Within DFT-r2SCAN, Mn9S8 (Fm-3m, No. 225) is found to have a closest Mn–S contact distance of 2.33 angstrom.
La2CoRu2 (Immm, No. 71) was studied in DFT-r2SCAN, where its volume-normalized absorption cross section of a small nanosphere in water (400–700 nm) equals 11 μm²/μm³ and its volume-normalized absorption cross section of a small nanosphere in water (700–1350 nm) equals 4.2 μm²/μm³.
CaBiCuSe3 (P21/m, No. 11) was studied in r²SCAN+rVV10, where its bulk modulus B_0 equals 52 GPa.
La2Mg2Ru (C2/c, No. 15) was studied in DFT-r2SCAN, where its density ρ equals 5.34 g/cc.
an Ag2PbGeSe4(010) slab (I222, No. 23) was studied in r²SCAN+rVV10, where its E_vac − E_VBM equals 5.37 eV.
Sc replacing Al (6-fold site) in Cu2Al3 (P-3m1, No. 164) (substitution level 1/27) was studied in PET-OMat-S (machine-learned potential), where its energy of substitution equals 0.01 eV.
Within r²SCAN+rVV10 with HSE06 band edges, Te replacing Sb in BaAgSb (P63/mmc, No. 194) (under the most favorable growth conditions for the defect) is found to have a defect formation energy at the valence band maximum (q = +1) of 1.06 eV and a defect formation energy at the valence band maximum (q = 0) of 1.55 eV.
CdZn3Se4 (P-4m2, No. 115) was studied in r²SCAN and r²SCAN+rVV10, where its largest linear electro-optic coefficient equals 3.19 pm/V, its max. electro-optic FOM (n³r) equals 52.3 pm/V and its maximum electro-optic figure of merit n³r/ε (ε along the field) equals 5.46 pm/V.
Cu2Co (P-3m1) was studied in DFT-r2SCAN (remark: doubtful), where its C11 equals 250.0 GPa, its C12 equals 94.72 GPa, its C13 equals 78.18 GPa, its C33 equals 364.8 GPa and its C44 equals 19.02 GPa.
C32H28F6N8O4Zn (P-1, No. 2) was studied in r²SCAN+rVV10, where its splitting of the top two valence bands equals 0.00 eV.
EuIn2 (P63/mmc, No. 194) was studied in DFT-r2SCAN, where its interband imaginary permittivity ε″ at 0.5 eV equals 18, its interband imaginary permittivity ε″ at 0.75 eV equals 20, its interband imaginary permittivity ε″ at 1 eV equals 17, its interband imaginary permittivity ε″ at 1.25 eV equals 17, its interband imaginary permittivity ε″ at 1.5 eV equals 22 and its interband imaginary permittivity ε″ at 2 eV equals 45.
Within DFT-HSE06, SrGa2O4 (P21/c) is found to have a calculated minimum vertical gap between the valence and conduction bands of 4.92 eV, a density ρ of 4.77 g/cc and a signed distance to the hull of all other phases (positive above) of -12 meV/atom.
MnSc2CrO6 (P21/c, No. 14) was studied in r²SCAN+U, where its average spin moment m_s per Cr site including the moments it induces equals 3 Bohr magnetons and its average spin moment m_s per Mn site including the moments it induces equals 4 Bohr magnetons.
Within r²SCAN+rVV10, Cs2Pb2NpS6 (C2/m, No. 12) is found to have an energy above hull (E_hull) of 62 meV/atom, an atomisation energy per atom of 3.98 eV per atom, a density ρ of 5.17 g/cc and a SOC-corrected formation energy of -1.121 eV per atom.
SrAl2 (I41/amd) (on the lattice of SrZn2) was studied in DFT-r2SCAN, where its product of resistivity and electron mean free path along the c direction equals 17.83 10⁻¹⁶ Ω m².
Within DFT-r2SCAN, Co4Al13 (C2/m) is found to have a volume-normalized absorption cross section of a small nanosphere in water (400–700 nm) of 9.2 μm²/μm³ and a volume-normalized absorption cross section of a small nanosphere in water (700–1350 nm) of 4.0 μm²/μm³.
Ti8NbBi2 (C2/m, No. 12) was studied in DFT-r2SCAN, where its magnetization M equals 0.00 μB/atom.
a LuB2C2(001) slab (P4/mbm, No. 127) (outermost layer Lu, subsurface B2C2) was studied in DFT-r2SCAN, where its workfunction equals 3.85 eV.
Ca2PdSn3 (Cm, No. 8) was studied in DFT-r2SCAN, where its average Bader charge of Ca equals 1.37 e, its average Bader charge of Pd equals -1.09 e and its average Bader charge of Sn equals -0.55 e.
Within DFT-PBEsol, MoIr2Co (Amm2, No. 38) is found to have a magnetization M of 0.12 μB/atom.
La2InFeO6 (R-3) (on the lattice of La2GaFeO6) was studied in PBEsol+DMFT, where its largest lasting magnetic moment of any d shell in the paramagnetic regime equals 4.637 Bohr magnetons and its max. d-shell μ_inst equals 4.671 Bohr magnetons.
La6Ag2AuC (P21/c, No. 14) was studied in DFT-r2SCAN, where its volume per atom equals 30.1 A^3/atom.
Cu2FeScO4 (P-3m1) was studied in r²SCAN+U, where its energy above hull (E_hull) equals 26 meV/atom and its density ρ equals 5.01 g/cc.
Within HSE06 + spin-orbit coupling, holes in SbAs3Se6 (P21/m) is found to have a max. power factor/τ (T = 300 K) of 9.8 ×10¹⁰ W/(m K² s), a max. power factor/τ (T = 600 K) of 16 ×10¹⁰ W/(m K² s) and a max. power factor/τ (T = 900 K) of 22 ×10¹⁰ W/(m K² s).
Within DFT (LDA), oxygen (P42/mnm, No. 136) is found to have a lowest optical phonon frequency at Γ (imaginary shown as negative) of 70.95 cm^-1.
Within r²SCAN+rVV10, C10H12Br2CuN4O2 (P-1, No. 2) is found to have a closest C–H contact distance of 1.08 angstrom, a closest C–N contact distance of 1.32 angstrom, a closest C–O contact distance of 1.33 angstrom, a closest Cu–N contact distance of 2.01 angstrom and a closest Cu–Br contact distance of 2.43 angstrom.
Within r²SCAN+rVV10, CdZnTeSe (Cc) (at 300 K) is found to have a frequency at 50% cumulative lattice thermal conductivity of 26 cm^-1 and a frequency at 90% cumulative lattice thermal conductivity of 78 cm^-1.
CrRuAs2 (Pmn21, No. 31) was studied in DFT-r2SCAN, where its ħω_p equals 2.85 eV, its root-mean-square Fermi velocity equals 3.63 ×10⁵ m/s, its ρ_0 × λ equals 23.2 ×10⁻¹⁶ Ω m², its ω_p,min equals 2.33 eV, its maximum plasma energy ħω_p equals 3.43 eV and its ρλ along the most favorable axis equals 16.0 ×10⁻¹⁶ Ω m².
A N-on-Al antisite in ScAl7N8 (Cm, No. 8) (Wyckoff position 2a (0.51, 0, 0.01)) was studied in r²SCAN with HSE06 band edges, where its number of unpaired electrons per defect of charge +2 equals 0.00, its number of unpaired electrons per defect of charge 0 equals 0.00, its number of unpaired electrons per defect of charge -1 equals 1, its number of unpaired electrons per defect of charge -2 equals 0.00, its number of unpaired electrons per defect of charge -3 equals 1 and its number of unpaired electrons per defect of charge -4 equals 0.00.
Within DFT-r2SCAN, Fe3Co2Rh3 (R-3m, No. 166) is found to have a density ρ of 9.60 g/cc, a signed distance to the hull of all other phases (positive above) of 29 meV/atom, an atomisation energy per atom of 5.12 eV per atom and a Fermi-level density of states of 0.55 per eV per atom.
Within DFT-r2SCAN, Zr3Mn8Al (P3m1) is found to have a shear modulus G of 66.7 GPa, a tensile modulus of 155 GPa, a Poisson ratio of 0.17, a density ρ of 6.47 g/cc, an incompressibility K of 77.4 GPa and a universal elastic anisotropy index of 0.07.
Within DFT-HSE06, In4NAs3 (Cm) is found to have a volume per atom of 24.6 A^3/atom.